First-principles data

Calculations on the (11-20) surface of As1 La1 S1 Sr1 (R3m) (8.6 Å thin film) with N12-SX yield a surface ionization potential (IP) of 3.86 eV. Calculations on Pt3 Te8 (R-3) with r²SCAN+rVV10, harmonic yield a minimum r2SCAN phonon frequency at cell-doubling zone-boundary points (negative if imaginary) of 37 cm-1, a highest Γ-point phonon frequency without LO-TO splitting (r2SCAN) of 164 cm-1, a lowest optical phonon frequency ω_opt(Γ) in r2SCAN (< 0 if imaginary) of 52 cm-1, a first moment of the normalized r2SCAN phonon density of states of 105 cm-1, a DFT-r2SCAN zero point energy of 19.5 meV atom⁻¹ and a r2SCAN ratio of the top to the bottom of the first phonon gap (1 if gapless) of 1. Calculations on p-type carriers in Ba3 In2 O6 (I4/mmm) with r²SCAN+SOC yield a Seebeck coefficient at 300 K and a carrier concentration of 1e+18 cm⁻³ of 576 μV K⁻¹, a Seebeck coefficient at 300 K and a carrier concentration of 1e+19 cm⁻³ of 378 μV K⁻¹, a Seebeck coefficient at 300 K and a carrier concentration of 1e+20 cm⁻³ of 188 μV K⁻¹ and a Seebeck coefficient at 300 K and a carrier concentration of 1e+21 cm⁻³ of 53 μV K⁻¹. Calculations on Mg2 N4 Sr1 W1 (Pmn2_1) (at a temperature of 600 K) with DFT (r2SCAN) yield a lattice heat conductivity of 4.4 W/m·K, a lattice thermal conductivity κ_pure of isotopically pure material of 4.5 W/m·K, a phonon thermal conductivity κph in grains of size 100 nm of 3.0 W/m·K, a phonon thermal diffusivity Dph of 1.7 mm²/s, an isochoric volumetric heat capacity of 2.58 MJ/(m³ K) and a heat-capacity-weighted relative anharmonic linewidth (% of phonon frequency) of 3.0. With OFR2, we obtain for VMo2Si6 (C222) a mean atomic volume of 13.0 A^3/atom. With DFT (r2SCAN), we obtain for Ga7 Sn6 (R-3m) a mean atomic volume of 22.8 A^3/atom. Calculations on Ba1 Ga1 In2 (Amm2) with DFT (r2SCAN) yield a real relative permittivity (n² − k²) at 633 nm of -3.0 and an Im(ε) at 633 nm of 29. Calculations on As1 Au1 Cs2 (Cmcm) (at 4 gigapascals) with DFT (PBEsol) (remark: doubtful) yield a mean electronic dielectric constant ε∞ of 9.428 and an isotropically averaged refractive index n(λ → ∞) of 3.070.